Calculated properties

| Compound | Space group | System | Theory | Result |
|---|---|---|---|---|
| CaFe₆Ga₆ | Immm, #71 | - | r2SCAN meta-GGA | Ca-site Vzz -0.27 ×10²¹ V/m²; asymmetry parameter of the electric field gradient at Ca 0.95; modulus of the calcium nuclear quadrupole coupling e²Qq/h 0.263 MHz; max. NQR freq. (Ca) 0.051 MHz |
| K2EuSi4O10F | P21/m | - | r2SCAN meta-GGA | saturation magnetization 0.26 T |
| CsScP₂Se₃S₄ | C2, #5 | - | r2SCAN+rVV10 | energy above the convex hull 1 meV atom⁻¹; cohesive energy 3.88 eV per atom; ρ 3.31 g/cm3 |
| MoO3 | Cmcm | - | r2SCAN shifted to the HSE06 gap | optical absorption edge at 1 μm⁻¹ (direct transitions only) 3.66 eV; computed offset of the absorption onset above the band gap 0.90 eV; optical absorption edge at 10 μm⁻¹ (direct transitions only) 3.84 eV; direct optical absorption coefficient α at λ = 589 nm 0.00 per μm; ideal solar cell efficiency for a 0.5 μm thick absorber with direct absorption only 1.0 % |
| LaCo₂Cu | R-3m, #166 | - | r2SCAN meta-GGA | mean-field ordering temperature 1360 K; Curie-Weiss temperature θCW 1290 K |
| Sc₂Co | I4/mcm, #140 | - | PBE0 | magnetic moment 0.0 μ_B/atom |
| LaYPtCu | Amm2, #38 | - | r2SCAN meta-GGA | imaginary part of the interband dielectric function at 3 eV 9.8; imaginary part of the interband dielectric function at 5 eV 7.5 |
| Au(001) on MgTiO3(10−14) (ilmenite structure) | - | - | r2SCAN+rVV10 with HSE06 band edges | Ec − EF at the interface 1.70 eV |
| SrZn6Si2 | P4/mmm | - | r2SCAN meta-GGA | ε′(633 nm) -6.8; Im(ε) at 633 nm 29 |
| Pr₂ZnMnO₆ | C2/m, #12 | - | r2SCAN+U | average Pr Bader charge 2.22 e; average Zn Bader charge 1.39 e; average Mn Bader charge 1.98 e; average O Bader charge -1.30 e |
| Ba₂Sr₃CaTe₆ | C2/m, #12 | - | r2SCAN+rVV10 | Ba-site Vzz 0.59 ×10²¹ V/m²; asymmetry parameter of the electric field gradient at Ba 0.95; modulus of the barium nuclear quadrupole coupling e²Qq/h 3.37 MHz; max. NQR freq. (Ba) 1.93 MHz; Ca-site Vzz 0.196 ×10²¹ V/m²; asymmetry parameter of the electric field gradient at Ca 0.47 |
| Ca₃MoO₆ | C2/m, #12 | - | r2SCAN meta-GGA | density-of-states mass of conduction electrons 1.7 m_e; Nc at 300 K 5.8e+19 cm⁻³; ΔE to next CB 0.26 eV; hole mass 6.9 m_e; density of states effective mass of holes 17 m_e; Nv at 300 K 1.7e+21 cm⁻³ |
| LiTiTe₂ | P-3m1, #164 | - | r2SCAN meta-GGA | ratio of absorption cross-section to particle volume for a small sphere suspended in water at wavelengths of 400 to 700 nm 9.8 μm²/μm³; ratio of absorption cross-section to particle volume for a small sphere suspended in water at wavelengths of 700 to 1350 nm 6.8 μm²/μm³ |
| Cd₃BeS₄ | I-42m, #121 | - | r2SCAN meta-GGA | energy above the convex hull 32 meV atom⁻¹; cohesive energy 3.23 eV per atom; ρ 4.47 g/cm3 |
| Ag2PbBr4 | C2/m | (110) surface, 4.2 Å film | SG4 | surface IP 6.1 eV |
| LiUO₂(PO₄)·4H₂O | P4/n, #85 | - | r2SCAN+rVV10 | P-site Vzz -0.092 ×10²¹ V/m²; asymmetry parameter of the electric field gradient at P 0.00 |